Calculated properties

At the HSE12s+SOC level, Ge2 Te1 (P2₁/m, No. 11) shows an electronic density of states near the Fermi level (within about 0.4 eV) of 0.104 states/eV per atom.
At the DFT-r2SCAN level, the calcium lanthanum silicide Ca₂La₅Si₂ (Cmce, No. 64) shows an electronic DOS at the Fermi energy of 0.82 per eV per atom.
According to DFT-r2SCAN, intermetallic Y₂Pt₄ZnGa₃ (P-4m2, No. 115) (uniaxially strained by -3.6% along [110]) has a volume of 18.0 Å3/atom.
According to r2SCAN+rVV10, a-Ge–Se (33 at.% Ge and 67 at.% Se) (remark: a learned potential made the glass; this method failed its lab check; its conductivities tend to be low) has a thermal conductivity (Allen-Feldman, 300 K) of 0.155 W/mK and a thermal diffusivity α at room temperature of 0.124 mm²/s.
At the DFT-r2SCAN level, the calcium nickel boride CaNi₃B₂ (P6/mmm, No. 191) shows an Im ε_inter at ħω = 0.5 eV of 25, an Im ε_inter at ħω = 0.75 eV of 35, an Im ε_inter at ħω = 1 eV of 41, an Im ε_inter at ħω = 1.25 eV of 28, an Im ε_inter at ħω = 1.5 eV of 28 and an Im ε_inter at ħω = 2 eV of 17.
At the PET-OMAD-S (machine-learned potential) level, S2 Se1 Sr3 (P-3m1, No. 164) shows an E_f of -2.16 eV/atom.
At the DFT-r2SCAN level, intermetallic LaTa₂Al₄ (I4/mmm, No. 139) shows a ratio of absorption cross-section to particle volume for a small sphere suspended in water at wavelengths of 400 to 700 nm of 12 μm²/μm³ and a ratio of absorption cross-section to particle volume for a small sphere suspended in water at wavelengths of 700 to 1350 nm of 5.5 μm²/μm³.
According to DFT-r2SCAN, the calcium titanium nitride CaTi₂N₃ (Immm, No. 71) has a zz component of the Ca electric-field-gradient tensor in its principal axis system of 1.28 ×10²¹ V/m², a Ca-site field-gradient asymmetry parameter of 0.60, a modulus of the calcium nuclear quadrupole coupling e²Qq/h of 1.27 MHz, a highest nuclear quadrupole resonance frequency of calcium of 0.261 MHz, a zz component of the Ti electric-field-gradient tensor in its principal axis system of 2.47 ×10²¹ V/m² and a Ti-site field-gradient asymmetry parameter of 0.30.